Simulation summary

Calculations on Al4Co5Ta (space group P4/mmm) with MACE-MPA-0 (machine-learned potential) yield a volume of the unit cell (10 atoms) of 121.5 Å³.
Calculations on GaBAsSb (space group R3m) with r2SCAN meta-GGA yield a volume of the unit cell (hexagonal axes, 12 atoms) of 246.2 Å³.
Calculations on Zn15NiW8O32 (space group P1) with r²SCAN+U yield a volume of the unit cell of 745.4 Å³ and a number of atoms in the cell of 56.
With PBE0, we obtain for cryolithionite (Al2Li3Na3F12) a volume of the unit cell of 1794 Å³, a number of formula units Z of 8 and a volume per atom of 11.21 Å³.
Calculations on 2H-CuAlO2 (space group P63/mmc) with SevenNet-l3i5 (machine-learned potential) yield a volume of the unit cell (8 atoms) of 81.79 Å³.
Calculations on Al4Cu2Ag (space group Cmmm) with r²SCAN+SOC yield a volume of the unit cell of 212.2 Å³ and a number of atoms in the cell of 14.
Calculations on C4F6 (space group R-3m) with MACE-MPA-0+D3(BJ) (machine-learned potential) (remark: doubtful: it relaxed to a cell whose proportions differ from the given one's by over 8%) yield a volume of the unit cell (hexagonal axes, Z = 3) of 566.8 Å³.
With r2SCAN meta-GGA, we obtain for CaHgPb2 (space group P4/mmm) a volume of the unit cell of 110.8 Å³ and a number of formula units Z of 1.
With PET-OMat-S (machine-learned potential), we obtain for MoWTa2P4 (space group P3m1) a volume of the unit cell of 121.8 Å³ and a number of formula units Z of 1.
Calculations on Sc3InN4 (space group C2/m) with PET-MAD-S 1.6 (machine-learned potential) yield a volume of the unit cell of 372.0 Å³ and a number of formula units Z of 4.
With r2SCAN meta-GGA, we obtain for RuCu2O3 (space group P-1) a volume of the unit cell (Z = 4) of 273.8 Å³ and a volume per atom of 11.41 Å³.
With r2SCAN meta-GGA, we obtain for Ga2SnS4 (space group Cccm) a volume of the unit cell of 640.4 Å³, a number of formula units Z of 4 and a volume per atom of 22.87 Å³.
Calculations on GaFe3O6 (space group Ima2) with r²SCAN+U yield a volume of the unit cell (80 atoms) of 872.0 Å³.
With r2SCAN meta-GGA, we obtain for ZnCsSb (space group P-6m2) a volume of the unit cell (Z = 1) of 109.6 Å³.
With DFT (PBEsol), we obtain for AlZrHfN3 (space group P3m1) a volume of the unit cell (6 atoms) of 63.81 Å³ and a volume per atom of 10.64 Å³.
With r²SCAN+rVV10, we obtain for Sr3GeO (space group Pnma) a volume of the unit cell of 508.4 Å³, a number of atoms in the cell of 20 and a volume per atom of 25.42 Å³.